DFT results

Within r²SCAN, V₃GeC [#63] is found to have a square root of the per-axis mean-square displacement (MSD) of V at 298 K of 0.063 angstrom, a square root of the per-axis mean-square displacement (MSD) of Ge at 298 K of 0.063 angstrom and a square root of the per-axis mean-square displacement (MSD) of C at 298 K of 0.064 angstrom.
A (100) slab of Ta₂As [#58] (TaAs termination above Ta and, on the other side, 2 As termination above TaAs) was studied in r²SCAN, where its surface energy γ̄ (mean of top and bottom surfaces) equals 1.70 J/m² and its isotropic part of the mean tensile surface stress equals 2.2 N/m.
Co₈Ge [#139] was studied in GGA-PBEsol, where its theoretical density equals 9.46 g/cc, its decomposition energy (negative if stable) equals 22 meV/atom and its DOS at the Fermi level equals 0.99 per eV per atom.
Al₄SiO₈ [#12] (calculated at 600 K) was studied in r²SCAN, where its upper cut-off frequency enclosing 50% of the integrated spectral thermal conductivity κ(ω) for 100 nm grains equals 189 cm⁻¹ and its upper cut-off frequency enclosing 90% of the integrated spectral thermal conductivity κ(ω) for 100 nm grains equals 436 cm⁻¹.